Computed values

Rb3Y3Se4S2 in Cmcm, carriers: holes / HSE06 with spin-orbit coupling where it matters, averaged at 300 K, over all directions / average hole effective mass (HSE06) 0.80 m₀